Q: What does r2SCAN give for Na2Li5Sn4 (R-3m)?
A: The cell volume V (hexagonal axes, 66 atoms) is 1533 Å³.

Task: estimate the HSE06 result for Mg2Zn2S3Te (Amm2).
Answer: volume of the unit cell 377.6 Å³, number of formula units Z 2 and volume per atom 23.60 Å³

Q: What does TM give for CaMgYWO6 (Cm, No. 8)?
A: The unit-cell volume is 251.2 Å³, the number of formula units Z is 2 and the volume per atom is 12.56 Å³.

Task: estimate the r²SCANh result for Ca7PtGa16Se16S16 (P2).
Answer: cell volume V 1332 Å³ and number of atoms in the cell 56

Task: estimate the r2SCAN result for MnAgAu2 (I-4m2, No. 119).
Answer: cell volume 135.4 Å³ and number of formula units Z 2

Q: What does r²SCAN-L give for 3R-copper indium oxide?
A: The unit-cell volume (hexagonal axes) is 167.0 Å³ and the number of formula units Z is 3.

Q: What does PBE give for BaTiSi3O9 (P-6c2, No. 188)?
A: The cell volume is 385.3 Å³, the number of formula units Z is 2 and the volume per atom is 13.76 Å³.

Q: What does r2SCAN give for Cs2Pb2S3 (C2, No. 5)?
A: The cell volume V is 570.9 Å³ and the number of atoms in the cell is 14.

Q: What does PBEsol give for MoRu (P-6m2, No. 187)?
A: The volume of the conventional unit cell is 28.60 Å³, the number of atoms in the cell is 2 and the volume per atom is 14.30 Å³.

Q: What does r2SCAN give for Sr3Ge2B6O16 (P-1, No. 2)?
A: The unit cell volume is 295.4 Å³ and the number of formula units Z is 1.

Task: estimate the MACE-MPA-0 (machine-learned potential) result for LaSnAlTiO6 (F-43m, No. 216).
Answer: conventional cell volume (40 atoms) 467.2 Å³ and volume per atom 11.68 Å³

Task: estimate the SevenNet-0 (machine-learned potential) result for InSn3 (I-42d).
Answer: unit cell volume (Z = 4) 460.7 Å³